Calculated properties

We ran HSE06 on ordered Zr1.5Ti0.5BiSb [No. 156] and found that its density of states within about 0.2 eV of the Fermi level is 0.320 states/eV per atom, its shear modulus (Hill average) is 47.49 GPa, its Young's modulus (Hill average) is 122.4 GPa, its elastic constant C11 is 132.0 GPa, its elastic constant C12 is 72.43 GPa and its elastic constant C13 is 79.62 GPa.
We ran r2SCAN on Hf6Al2O [No. 164] and found that its density of states within about 0.2 eV of the Fermi level is 0.784 states/eV per atom.
When the (110) surface plane of HfNbTi3C5 [No. 107] (8.8 Å film) is calculated with r2SCAN, the density of states within about 0.2 eV of the Fermi level is 0.212 states/eV per atom.
When Zn4Pt2GaSi [No. 187] is calculated with vdW-DF-cx, the density of states within about 0.2 eV of the Fermi level is 0.167 states/eV per atom.
When ordered FrPtBr1.5Cl1.5 [No. 166] is calculated with MVS (remark: doubtful: a missing or small moment may come from starting with too little spin, or none), the density of states within about 0.2 eV of the Fermi level is 0.240 states/eV per atom.
We ran HSE12s on V2CrMn3 [R-3m] and found that its density of states within about 0.2 eV of the Fermi level is 0.484 states/eV per atom.
We ran r2SCAN+SOC on Ti2Nb2N3 [No. 139] and found that its density of states within about 0.2 eV of the Fermi level is 0.457 states/eV per atom.
When ordered Sn0.6Ge0.1Si0.3 [No. 160] (+3% biaxial strain in the (0001) plane, other dimensions held) is calculated with PBEsol (remark: doubtful: the k-mesh, or the interpolation on it, may be too coarse), the density of states within about 0.2 eV of the Fermi level is 0.102 states/eV per atom.
We ran WC on rock salt lanthanum monosulfide and found that its density of states within about 0.2 eV of the Fermi level is 0.556 states/eV per atom, its mean Fermi velocity is 7.113 10⁵ m/s, its shear modulus (Hill average) is 42.75 GPa, its Young's modulus (Hill average) is 110.8 GPa, its elastic constant C11 is 221.2 GPa and its elastic constant C12 is 25.38 GPa.
When ordered In0.5Al1.5Ru [No. 123] is calculated with r2SCAN, the density of states within about 0.2 eV of the Fermi level is 0.241 states/eV per atom.
When the (001) surface plane of V4Pd5 [No. 139] (3.7 Å film) is calculated with PBEsol, the density of states within about 0.2 eV of the Fermi level is 1.203 states/eV per atom.
When molybdenum disulfide [No. 166] (on the lattice of NbS2) is calculated with r2SCAN-L, the density of states within about 0.2 eV of the Fermi level is 0.468 states/eV per atom and the mean Fermi velocity is 2.979 10⁵ m/s.
When Rh7Ni2 [No. 162] is calculated with HSE06, the density of states within about 0.2 eV of the Fermi level is 0.658 states/eV per atom, the spin polarisation near the Fermi level is 3.89 % and the largest spin moment on one atom is 1.367 μB.
We ran SCAN on NbW2 [No. 227] (on the lattice of ZrW2) and found that its density of states within about 0.2 eV of the Fermi level is 1.079 states/eV per atom.
We ran r2SCAN on TiCo4Cu3 [No. 139] (at 9 GPa) (remark: doubtful) and found that its density of states within about 0.2 eV of the Fermi level is 0.501 states/eV per atom, its spin polarisation near the Fermi level is -44.67 % and its largest spin moment on one atom is 1.628 μB.
We ran TM on lanthanum bismuthide [No. 123] (at 3 GPa) and found that its density of states within about 0.2 eV of the Fermi level is 0.486 states/eV per atom.
We ran HSE06 on the (110) surface plane of MgHfPtPd [No. 216] (11.4 Å film) (remark: doubtful) and found that its density of states within about 0.2 eV of the Fermi level is 0.473 states/eV per atom.
When BaAgGe [P4/nmm] is calculated with r2SCAN, the density of states within about 0.2 eV of the Fermi level is 0.679 states/eV per atom, the Drude plasma energy (mean over directions) is 3.231 eV, the Drude plasma energy (in the basal plane) is 3.902 eV, the Drude plasma energy (along c) is 0.935 eV, the resistivity times mean free path, ρλ (mean over directions) is 20.61 10⁻¹⁶ Ω m² and the resistivity times mean free path, ρλ (in the basal plane) is 14.18 10⁻¹⁶ Ω m².
We ran AM05 on ZrAu3 [No. 194] and found that its density of states within about 0.2 eV of the Fermi level is 0.665 states/eV per atom.
We ran r2SCAN on Ti5S4 [No. 87] and found that its density of states within about 0.2 eV of the Fermi level is 0.778 states/eV per atom.
When Ni2In [No. 63] is calculated with PBEsol, the density of states within about 0.2 eV of the Fermi level is 0.708 states/eV per atom and the energy relative to the P63/mmc structure is -21.99 meV/atom.
We ran TASK on HfVRuNi [No. 99] (on the lattice of HfTiRuNi) (remark: doubtful) and found that its density of states within about 0.2 eV of the Fermi level is 0.712 states/eV per atom, its mean Fermi velocity is 2.821 10⁵ m/s, its spin polarisation near the Fermi level is 17.56 % and its largest spin moment on one atom is 1.877 μB.
We ran PBEsol on Ga3B2Sb5 [No. 119] (on the lattice of Al3B2Sb5) and found that its density of states within about 0.2 eV of the Fermi level is 0.048 states/eV per atom.
We ran HISS on NbV2Zn3 [C2/m] and found that its density of states within about 0.2 eV of the Fermi level is 0.422 states/eV per atom.